Simulation summary

Ga2Au2Se3S (C2), T/K = 600
functional: r2SCAN
frequency below which heat is carried (50%): 19 cm-1
frequency below which heat is carried (90%): 100 cm-1

X2-yttrium orthosilicate, Y interstitial
functional: HSE06
remark: further charges may be stable
zero phonon line (hole capture at charge +2): 5.12 eV
relaxation energy (hole capture at charge +2): 1.80 eV
emission peak if radiative (hole capture at charge +2): 3.32 eV
emission width at 300 K (hole capture at charge +2): 0.81 eV

BiB2O4F (P3_2), N substitutional on O, 3a (0.15, 0.35, 0.6)
functional: r2SCAN with HSE06 band edges
transition level above valence band (+1/0): 0.52 eV
transition level below conduction band (+1/0): 5.43 eV
transition level above valence band (0/-1): 2.04 eV
transition level below conduction band (0/-1): 3.91 eV

C12H20Cl2ORuS (P-1)
functional: r2SCAN+rVV10
energy above hull: 117 meV/atom
cohesive energy: 4.40 eV/atom
density: 1.82 g/cm³

Al4Ba3O9 (P-1)
functional: r2SCAN
energy above hull: 0.0 meV/atom
cohesive energy: 6.15 eV/atom
density: 4.34 g/cm³

AlBa2SbTe5 (Pnma)
functional: r2SCAN+rVV10
volume: 36 Å³/atom

C10H18Cu3N4O16P4 (P-1)
functional: r2SCAN+rVV10
electrons per atom (filled shells, C 2p): 2.8
band centre from the valence band top (filled shells, C 2p): -5.34 eV
electrons per atom (filled shells, P 3p): 1.3
band centre from the valence band top (filled shells, P 3p): -5.60 eV
electrons per atom (filled shells, O 2p): 5.0
band centre from the valence band top (filled shells, O 2p): -3.50 eV

ZrMnAu2 (P63/mmc)
functional: r2SCAN
computed band gap: 0.0 eV

TiTe2 (titanium ditelluride) (Pa-3)
functional: LDA
remark: doubtful
energy of formation: -0.5 eV/atom
lab value: TiTe2 (P-3m1): formation enthalpy -50.9 kcal/mol

Rb2Cd3Br8 (C2/m)
functional: r2SCAN+rVV10
energy of formation: -1.3 eV/atom

Zn3Pt2Ca3 (Pnma)
functional: r2SCAN
energy of formation: -0.7 eV/atom

I4/mmm In(110)/Pnma Ni3B(001) interface
functional: r2SCAN+rVV10
work of separation: 3.01 J/m²
shortest distance across: 2.49 Å
contact potential: -0.696 eV

ZnBiO3 (R3), electrons
functional: HSE06 with spin–orbit coupling
Seebeck coefficient at 900 K (doping 1e+18 per cm³): -632 μV/K
Seebeck coefficient at 900 K (doping 1e+19 per cm³): -436 μV/K
Seebeck coefficient at 900 K (doping 1e+20 per cm³): -243 μV/K
Seebeck coefficient at 900 K (doping 1e+21 per cm³): -87 μV/K

Bi3GdO4Br4 (P4mm)
functional: r2SCAN+rVV10
mean Bader basin volume (Gd): 15.7 Å³
mean Bader basin volume (Bi): 18.6 Å³
mean Bader basin volume (O): 12.1 Å³
mean Bader basin volume (Br): 32.1 Å³

Pd14MnZr (P4/mmm)
functional: r2SCAN
volume: 15 Å³/atom

In2Al4P3Sb3 (P3m1)
functional: revPBE0
volume: 27 Å³/atom

MoW3Se4S4 (P-6m2), holes
functional: r2SCAN with spin–orbit coupling
remark: The undoped crystal's own electrons and holes change the coefficient by 10 μV/K or more up to 10¹⁹ per cm³ at 900 K, and the second set's often at heavier doping and lower temperature too. Those values hang on the gap, and on giving electrons and holes the same relaxation time. r2SCAN usually makes a gap too narrow. HSE06 gives these bands a gap of 0.95 eV
Seebeck coefficient at 900 K (doping 1e+18 per cm³): 57 μV/K
Seebeck coefficient at 900 K (doping 1e+19 per cm³): 374 μV/K
Seebeck coefficient at 900 K (doping 1e+20 per cm³): 216 μV/K
Seebeck coefficient at 900 K (doping 1e+21 per cm³): 99 μV/K

Sr(OH)Cl (strontium hydroxychloride) (P6_3mc)
functional: r2SCAN
bulk over shear modulus: 2.28
longitudinal sound speed: 4.49 km/s
transverse sound speed: 2.36 km/s
mean sound speed: 2.64 km/s
Debye temperature: 297 K
minimum lattice thermal conductivity: 0.73 W/(m K)

Zr2GeSiS2 (P-4m2)
functional: HSE06
computed band gap: 0.0 eV

BaGeO3 (barium germanate) (P2_12_12_1), Ge interstitial, Δμ at the growth limit of lowest defect ΔHf
functional: r2SCAN with HSE06 band edges
formation energy with Fermi level at valence band top (charge +4): -7.69 eV
formation energy with Fermi level at valence band top (charge +3): -5.39 eV
formation energy with Fermi level at valence band top (charge +2): -4.00 eV
formation energy with Fermi level at valence band top (charge 0): 4.51 eV
formation energy with Fermi level at valence band top (charge -1): 8.48 eV

ordered Rb0.5K0.5Br (Fm-3m)
functional: r2SCAN
lowest optical phonon at the zone centre (negative if imaginary): 81.88 cm⁻¹

InGaZnO4 (R3m), Re substituting for In, 1 in 4
functional: HSE06
remark: doubtful: the moment doesn't fit the electron count, so bands are partly filled on this k-mesh
computed widest gap near the Fermi level: 1.896 eV
computed gap between filled and empty levels: 0.000 eV
net spin moment of the cell: 2.251 μB
largest spin moment on one atom: 2.106 μB
lab value: undoped InGaZnO4 (R-3m): band gap 3.5 eV (single crystal)

SnTaTi2(110) surface (P4/mmm), 4.8 Å thick film
functional: PBEsol+DMFT
largest lasting moment of a d shell in the paramagnet: 0.329 μB
largest instantaneous moment of a d shell: 1.660 μB
mass enhancement of the quasiparticles: 1.218

SnPb3S2Se2(110) surface (P4/mmm), 14.9 Å thick film
functional: MGGAC
surface electron affinity: 3.6 eV